First-principles data

- Pd3Cu2AuPt2 (C2/m), uniaxial strain ε = +3.6% along [010]: r2SCAN meta-GGA volume 14.8 Å³ per atom
- Y2MnFeSi2 (P-4m2): r2SCAN meta-GGA mean Bader basin volume (Y) 16.8 Å³, mean Bader basin volume (Mn) 13.4 Å³, mean Bader basin volume (Fe) 14.3 Å³, mean Bader basin volume (Si) 25.4 Å³